{"formula": "TiSiC2", "sg": "#115", "case": "-1% [110] uniaxial strain", "xc": "PBEsol on HSE06 bands+SOC", "μ_p at 300 K (isotropic average) [cm²/(V s)]": 152.9, "longitudinal hole mobility μ_h (along the stress, T = 300 K) [cm²/(V s)]": 79.19, "mean hole mobility transverse to the applied stress at 300 K [cm²/(V s)]": 189.8}